{"compound": "SrYF5", "space_group": "P-1", "method": "PBEsol", "lowest zone-center optical phonon frequency (negative if imaginary) [cm^-1]": -127.9, "one-third of the trace of the high-frequency dielectric tensor": 2.235, "isotropically averaged refractive index n(λ → ∞)": 1.495}
{"compound": "Cs4HCl2Br", "space_group": "P2/m, no. 10", "method": "r2SCAN", "lowest zone-center optical phonon frequency (negative if imaginary) [cm^-1]": 25.78, "one-third of the trace of the high-frequency dielectric tensor": 2.442, "isotropically averaged refractive index n(λ → ∞)": 1.563}
{"compound": "YCoH6", "space_group": "R-3m, no. 166", "method": "SevenNet-l3i5 (machine-learned potential)", "lowest zone-center optical phonon frequency (negative if imaginary) [cm^-1]": 138.4}
{"compound": "TiNi4", "space_group": "I4/m", "method": "HSE06", "lowest zone-center optical phonon frequency (negative if imaginary) [cm^-1]": 155.7}
{"compound": "La2AlSbTe6", "space_group": "Cm", "method": "r²SCAN+D3(BJ)", "lowest zone-center optical phonon frequency (negative if imaginary) [cm^-1]": -50.58}
{"compound": "HfTaNb2C2", "space_group": "P3m1, no. 156", "method": "PET-OMAD-S (machine-learned potential)", "lowest zone-center optical phonon frequency (negative if imaginary) [cm^-1]": 47.97}
{"compound": "alpha-VIr", "system": "under uniaxial strain of -0.5% in the [100] direction", "method": "HSEsol", "lowest zone-center optical phonon frequency (negative if imaginary) [cm^-1]": 133.6}
{"compound": "ordered AlP0.25As0.75", "space_group": "P3m1, no. 156", "method": "PET-OMat-S (machine-learned potential)", "lowest zone-center optical phonon frequency (negative if imaginary) [cm^-1]": 60.19, "average lattice thermal conductivity at 300 K [W/m-K]": 42.89, "κL perpendicular to c at 300 K [W/m-K]": 48.76, "c-axis phonon thermal conductivity κph at T = 300 K [W/m-K]": 31.15, "average lattice thermal conductivity of the isotopically pure crystal at 300 K [W/m-K]": 42.89}
{"compound": "fluorite-type NiSi2", "system": "+3.6% (111) biaxial strain", "method": "r2SCAN", "lowest zone-center optical phonon frequency (negative if imaginary) [cm^-1]": 266.6, "phonon-induced electrical resistivity parallel to the basal plane at 300 K [uOhm cm]": 11.89, "phonon-limited resistivity along the c axis at 300 K [uOhm cm]": 13.52, "dimensionless electron–phonon coupling λel-ph": 0.312, "conduction-electron mean free path at 300 K [nm]": 11.92, "experiment": "unstrained NiSi2 (Fm-3m): resistivity = 50 μΩ cm, resistivity = 50 μΩ cm (approximate)"}
{"compound": "TiAuZnSn", "space_group": "Pmmm, no. 47", "method": "PBEsol", "lowest zone-center optical phonon frequency (negative if imaginary) [cm^-1]": 48.22}
{"compound": "RbBr3", "space_group": "P-1, no. 2", "method": "HSE06", "lowest zone-center optical phonon frequency (negative if imaginary) [cm^-1]": 10.11}
{"compound": "RuAuZnSn", "space_group": "F-43m, no. 216", "method": "r2SCAN", "remark": "doubtful: differences from other cells or methods may come from unequal k-meshes, smearings or other settings", "lowest zone-center optical phonon frequency (negative if imaginary) [cm^-1]": 88.68}
{"compound": "RbLi2YCl6", "space_group": "R-3, no. 148", "system": "shear strain of +1.8% between the [0001] and [1-100] directions", "method": "r2SCAN", "lowest zone-center optical phonon frequency (negative if imaginary) [cm^-1]": 45.83}
{"compound": "Ti2N", "space_group": "P-3m1", "system": "+1.2% shear strain between [11-20] and [1-100]", "method": "r2SCAN", "lowest zone-center optical phonon frequency (negative if imaginary) [cm^-1]": 197.2}
{"compound": "Bi4SOSe2Cl4", "space_group": "Cm, no. 8", "system": "under uniaxial strain of +3% in the [001] direction", "method": "PET-OMat-S+D3(BJ) (machine-learned potential)", "remark": "doubtful: it relaxed to a cell whose proportions differ from the given one's by over 8%", "lowest zone-center optical phonon frequency (negative if imaginary) [cm^-1]": 11.75}
{"compound": "FeCuZn6", "space_group": "P4/mmm, no. 123", "method": "SevenNet-0 (machine-learned potential)", "remark": "not the ground state", "lowest zone-center optical phonon frequency (negative if imaginary) [cm^-1]": 80.10}
{"compound": "CrIr2Sn", "space_group": "Fm-3m", "method": "MACE-MPA-0 (machine-learned potential)", "lowest zone-center optical phonon frequency (negative if imaginary) [cm^-1]": 84.19}
{"compound": "BaCu2Sn", "space_group": "R-3m, no. 166", "method": "HSE06", "lowest zone-center optical phonon frequency (negative if imaginary) [cm^-1]": 53.15}
{"compound": "MgSnO3", "space_group": "P21/m, no. 11", "system": "-3% (001) biaxial strain", "method": "HSE06+D3(BJ)", "lowest zone-center optical phonon frequency (negative if imaginary) [cm^-1]": 81.50}
{"compound": "Mo3Rh2Pt", "space_group": "P-6m2", "system": "on the lattice of Mo3Rh2Ni", "method": "HSE06", "lowest zone-center optical phonon frequency (negative if imaginary) [cm^-1]": 76.53}
{"compound": "Ta2VB4", "space_group": "Immm, no. 71", "method": "PBEsol", "lowest zone-center optical phonon frequency (negative if imaginary) [cm^-1]": 156.8}
{"compound": "Rb3YCl6", "space_group": "R-3, no. 148", "system": "same cell size and shape as Rb3YBr6", "method": "r2SCAN", "lowest zone-center optical phonon frequency (negative if imaginary) [cm^-1]": 44.06, "one-third of the trace of the high-frequency dielectric tensor": 2.160, "isotropically averaged refractive index n(λ → ∞)": 1.470, "double refraction (ne − no)": 0.017}
{"compound": "Ti3Sn", "space_group": "Pm-3m, no. 221", "system": "under uniaxial strain of +1% in the [111] direction", "method": "PBEsol", "lowest zone-center optical phonon frequency (negative if imaginary) [cm^-1]": 161.9}
{"compound": "Pd2AuSn", "space_group": "Fm-3m, no. 225", "method": "PBEsol", "lowest zone-center optical phonon frequency (negative if imaginary) [cm^-1]": 118.8}
{"compound": "PbZn3TeSe3", "space_group": "Pm, no. 6", "method": "HSE06", "lowest zone-center optical phonon frequency (negative if imaginary) [cm^-1]": 37.51}
{"compound": "Mg3Nb2O8", "space_group": "C2/m, no. 12", "system": "under uniaxial strain of -4.5% in the [001] direction", "method": "PBEsol", "lowest zone-center optical phonon frequency (negative if imaginary) [cm^-1]": 118.8}
{"compound": "Hf2LiNi3Al2", "space_group": "P3m1, no. 156", "method": "MACE-MPA-0 (machine-learned potential)", "lowest zone-center optical phonon frequency (negative if imaginary) [cm^-1]": 80.27}
{"compound": "GaAsS4", "space_group": "I-4, no. 82", "method": "LDA", "remark": "doubtful: it relaxed to a cell whose proportions differ from the given one's by over 8%", "lowest zone-center optical phonon frequency (negative if imaginary) [cm^-1]": 80.97}
{"compound": "CdZn2S2Te", "space_group": "P3m1", "method": "LDA", "lowest zone-center optical phonon frequency (negative if imaginary) [cm^-1]": 43.13}
{"compound": "L12 TiCo3", "space_group": "Pm-3m", "system": "-1.2% biaxial strain in the (110) plane", "method": "PBEsol", "remark": "doubtful: the cells may be in different spin or electronic states, so their differences needn't come from the stated change", "lowest zone-center optical phonon frequency (negative if imaginary) [cm^-1]": 204.8}
{"compound": "Rh2Pt", "space_group": "Immm, no. 71", "method": "HSE06", "lowest zone-center optical phonon frequency (negative if imaginary) [cm^-1]": 128.9}
{"compound": "Fe2Co", "space_group": "P-3m1, no. 164", "method": "HSE06", "lowest zone-center optical phonon frequency (negative if imaginary) [cm^-1]": 176.1}